Simulation summary

According to r2SCAN+rVV10, Ag2AuGeSe4 in I-4 has a 400–700 nm absorption cross section per volume of a sphere in water in the small-particle limit of 10 μm²/μm³ and a 700–1350 nm absorption cross section per volume of a sphere in water in the small-particle limit of 12 μm²/μm³.

According to r2SCAN+rVV10, orthorhombic AlGaN2(100) [wurtzite (11-20)] covered by cubic Si(110) has a work of separation per unit area of 2.62 J/m2, a shortest interatomic distance across the interface of 1.79 angstrom and an interface dipole potential step ΔV of 0.700 eV.

At the r2SCAN level, Pd4Pt3Ti in Immm shows a D(E_F) with spin-orbit interaction of 0.75 per eV per atom.

At the r2SCAN+rVV10 level, ordered Bi2Te0.5S2.5 in C2/m shows a total magnetic moment per atom of 0.0 μ_B/atom.